{"compound": "HfTiO4", "space_group": "P2/c", "system": "on the lattice of HfZrO4", "method": "r2SCAN", "average nearest-neighbor distance [Å]": 2.025, "⟨d_NN⟩ (Ti site, 6-fold coordination) [Å]": 2.045}
{"compound": "AlN", "space_group": "Fm-3m", "system": "+1.2% shear strain between [110] and [001]", "method": "r2SCAN", "average nearest-neighbor distance [Å]": 2.017, "smallest first-neighbour distance of nitrogen [Å]": 2.017, "longest center-to-vertex distance in the N coordination polyhedron [Å]": 2.017}
{"compound": "PbS", "space_group": "P6₃mc", "system": "same cell size and shape as PbSe", "method": "r²SCAN+rVV10", "average nearest-neighbor distance [Å]": 2.718, "⟨d_NN⟩ (S site, 3-fold coordination) [Å]": 2.718}
{"compound": "Mg₆Pd₂AlGa", "space_group": "Pmm2", "system": "uniaxially strained by +1% along [010], zero transverse strain", "method": "r2SCAN", "average nearest-neighbor distance [Å]": 2.608, "smallest first-neighbour distance of gallium [Å]": 2.501, "longest center-to-vertex distance in the Ga coordination polyhedron [Å]": 3.014}
{"compound": "ZrSnPtS₆", "space_group": "Cm", "system": "sheet, 2-layer slab", "method": "r²SCAN+rVV10", "average nearest-neighbor distance [Å]": 2.460, "height difference Δz between the highest and lowest atoms [Å]": 8.908, "average interlayer distance d [Å]": 5.866}
{"compound": "NbCu₂", "space_group": "I4/mmm", "system": "same cell size and shape as MoCu₂", "method": "r2SCAN", "average nearest-neighbor distance [Å]": 2.511, "⟨d_NN⟩ (Nb site, 12-fold coordination) [Å]": 2.691}
{"compound": "r-BN", "space_group": "R3m", "system": "+3% [11̄00]/[112̄0] shear strain", "method": "r²SCAN+rVV10", "average nearest-neighbor distance [Å]": 1.433, "smallest first-neighbour distance of boron [Å]": 1.433, "longest center-to-vertex distance in the B coordination polyhedron [Å]": 1.455}
{"compound": "Mn₂CdGa", "space_group": "P4/mmm", "method": "PBEsol", "average nearest-neighbor distance [Å]": 2.714, "unit cell dimension a [Å]": 3.948, "unit-cell edge length c [Å]": 3.724, "⟨d_NN⟩ (Cd site, 12-fold coordination) [Å]": 2.740}
{"compound": "Sb₂AsS₂", "space_group": "C2/m", "system": "+2.25% (001) biaxial strain, out-of-plane dimension fixed", "method": "HSE06+D3", "average nearest-neighbor distance [Å]": 2.448, "smallest first-neighbour distance of sulfur [Å]": 2.422, "longest center-to-vertex distance in the S coordination polyhedron [Å]": 2.715}
{"compound": "Si₂CGe(110) surface", "space_group": "Fmm2", "system": "9.7 Å thin film", "method": "r2SCAN", "average nearest-neighbor distance [Å]": 1.894, "slab thickness d between the centres of the outermost atoms [Å]": 8.534, "shortest nearest-neighbor distance [Å]": 1.770}
{"compound": "TiAgCuAl", "space_group": "F4̄3m", "system": "same cell size and shape as ScAgCuAl", "method": "r2SCAN", "average nearest-neighbor distance [Å]": 2.762, "⟨d_NN⟩ (Ti site, 8-fold coordination) [Å]": 2.762}
{"compound": "RuCoCuAl", "space_group": "P4mm", "system": "+4.5% shear strain between [001] and [110]", "method": "PBEsol", "average nearest-neighbor distance [Å]": 2.422, "smallest first-neighbour distance of aluminum [Å]": 2.412, "longest center-to-vertex distance in the Al coordination polyhedron [Å]": 3.005}
{"compound": "VOBr₂", "space_group": "Immm", "system": "sheet, 2-layer slab", "method": "r²SCAN+D3(BJ)", "average nearest-neighbor distance [Å]": 2.168, "height difference Δz between the highest and lowest atoms [Å]": 9.968, "average interlayer distance d [Å]": 6.412}
{"compound": "ZnYSn₂", "space_group": "P4/mmm", "system": "same cell size and shape as MgYSn₂", "method": "r2SCAN", "average nearest-neighbor distance [Å]": 3.226, "⟨d_NN⟩ (Zn site, 12-fold coordination) [Å]": 3.272}
{"compound": "CoPt₃Ni₂(100) surface", "space_group": "C2/m", "system": "12.9 Å thin film", "method": "r2SCAN", "average nearest-neighbor distance [Å]": 2.595, "slab thickness d between the centres of the outermost atoms [Å]": 10.87, "shortest nearest-neighbor distance [Å]": 2.587}
{"compound": "Mn₃Ga₂Al", "space_group": "Cmmm", "system": "+3% [010]/[001] shear strain", "method": "r2SCAN", "average nearest-neighbor distance [Å]": 2.618, "smallest first-neighbour distance of gallium [Å]": 2.612, "longest center-to-vertex distance in the Ga coordination polyhedron [Å]": 2.717}
{"compound": "V₂Rh₃(110) surface", "space_group": "Immm", "system": "6.5 Å thin film", "method": "r2SCAN", "average nearest-neighbor distance [Å]": 2.451, "slab thickness d between the centres of the outermost atoms [Å]": 4.360, "shortest nearest-neighbor distance [Å]": 2.425}
{"compound": "Co₂Ni(001) surface", "space_group": "I4₁/amd", "system": "10.3 Å thin film", "method": "PBEsol", "average nearest-neighbor distance [Å]": 2.408, "slab thickness d between the centres of the outermost atoms [Å]": 8.509, "shortest nearest-neighbor distance [Å]": 2.390}
{"compound": "IrNTe", "space_group": "P21/c", "method": "r2SCAN", "remark": "doubtful: two programs disagree under PBEsol", "average nearest-neighbor distance [Å]": 2.088}
{"compound": "Sn₂Te₅(010) surface", "space_group": "C2/m", "system": "6.4 Å thin film", "method": "r2SCAN", "average nearest-neighbor distance [Å]": 2.856, "slab thickness d between the centres of the outermost atoms [Å]": 5.379, "shortest nearest-neighbor distance [Å]": 2.781}
{"compound": "CaMgP(100) surface", "space_group": "I4/mmm", "system": "8.2 Å thin film", "method": "r2SCAN", "average nearest-neighbor distance [Å]": 2.736, "slab thickness d between the centres of the outermost atoms [Å]": 6.570, "shortest nearest-neighbor distance [Å]": 2.590}
{"compound": "AlSiTe", "space_group": "R-3m", "system": "sheet, 2 layers", "method": "r²SCAN+rVV10", "average nearest-neighbor distance [Å]": 2.498, "height difference Δz between the highest and lowest atoms [Å]": 19.97, "average interlayer distance d [Å]": 11.79}
{"compound": "HfZr3NbN5", "space_group": "Imm2", "system": "+2.25% shear strain between [001] and [010]", "method": "r2SCAN", "average nearest-neighbor distance [Å]": 2.250, "smallest first-neighbour distance of zirconium [Å]": 2.267, "longest center-to-vertex distance in the Zr coordination polyhedron [Å]": 2.316}
{"compound": "PtPdCu3", "space_group": "Imm2", "system": "on the lattice of PtPdNi3", "method": "PBEsol", "average nearest-neighbor distance [Å]": 2.491, "⟨d_NN⟩ (Cu site, 12-fold coordination) [Å]": 2.568}
{"compound": "Au₂SiSe₃", "space_group": "Cmc2₁", "system": "same cell size and shape as Ag₂SiSe₃", "method": "r2SCAN", "average nearest-neighbor distance [Å]": 2.326, "⟨d_NN⟩ (Au site, 4-fold coordination) [Å]": 2.876}
{"compound": "Nb3Ir", "space_group": "Pm-3n", "system": "+1% biaxial strain in the (001) plane, other dimensions held", "method": "r2SCAN", "average nearest-neighbor distance [Å]": 2.665, "smallest first-neighbour distance of niobium [Å]": 2.575, "longest center-to-vertex distance in the Nb coordination polyhedron [Å]": 3.180}
{"compound": "SrAsF", "space_group": "Cmcm", "system": "same cell size and shape as BaAsF", "method": "r2SCAN", "average nearest-neighbor distance [Å]": 2.566, "⟨d_NN⟩ (Sr site, 4-fold coordination) [Å]": 2.600}
{"compound": "YLu3Sb2Se2", "space_group": "Cm", "system": "on the lattice of YLu3Sb2Te2", "method": "r2SCAN", "average nearest-neighbor distance [Å]": 3.018, "⟨d_NN⟩ (Se site, 6-fold coordination) [Å]": 3.022}
{"compound": "C₅FeO₅", "space_group": "C2/c", "system": "+2% (001) biaxial strain, out-of-plane dimension fixed", "method": "HSE06+D3", "average nearest-neighbor distance [Å]": 1.203, "smallest first-neighbour distance of iron [Å]": 1.785, "longest center-to-vertex distance in the Fe coordination polyhedron [Å]": 1.800}
{"compound": "Ba₂AlNbO₆", "space_group": "Fm3̄m", "system": "+2% (111) biaxial strain, out-of-plane dimension fixed", "method": "HSE06", "average nearest-neighbor distance [Å]": 2.174, "smallest first-neighbour distance of barium [Å]": 2.824, "longest center-to-vertex distance in the Ba coordination polyhedron [Å]": 2.866}
{"compound": "CaLuCuS₃", "space_group": "Cmcm", "system": "same cell size and shape as CaScCuS₃", "method": "r2SCAN", "average nearest-neighbor distance [Å]": 2.441, "⟨d_NN⟩ (Lu site, 6-fold coordination) [Å]": 2.659}
{"compound": "ordered Hg₀.₅Zn₀.₅Te(100) surface", "space_group": "Pmn2₁", "system": "6.6 Å thin film", "method": "HSE06", "average nearest-neighbor distance [Å]": 2.661, "slab thickness d between the centres of the outermost atoms [Å]": 4.991, "shortest nearest-neighbor distance [Å]": 2.599}